First-principles data

Formula  Symmetry  Method  Unit cell volume (hexagonal axes) [Å³]  Number of atoms in the cell
Y3MoO6  R-3, #148  HSE  841.8  60